Computed values

With r2SCAN meta-GGA, we obtain for CaScGaS4 (space group Imma) a hole effective mass along the a axis of 0.37 m_e, a hole effective mass along c of 1.1 m_e and an effective mass of holes in the b direction of 3.5 m_e.
Calculations on ZnCaKF6 (space group Imma, no. 74) with r2SCAN meta-GGA yield an effective mass of holes in the b direction of 1.4 m_e, a hole effective mass along c of 7.4 m_e and a hole effective mass along the a axis of 11 m_e.